We ran r2SCAN+rVV10 on monoclinic Ag(NO3)2 (C2/c, #15) and found that its calculated gap slope with log volume is -0.68 eV, its calculated least direct gap slope with log volume is -0.68 eV, its log moment slope with log volume is 0.31 and its hydrostatic bulk modulus is 16.5 GPa.